1. Fr4AlSbCl12 (P4/mmm): r2SCAN+rVV10 principal EFG component Vzz at the Sb site -0.31 ×10²¹ V/m², asymmetry parameter η of the Sb EFG tensor 0.00, absolute value of the nuclear quadrupole coupling constant of antimony 4.12 MHz, highest pure quadrupole resonance frequency of antimony 1.24 MHz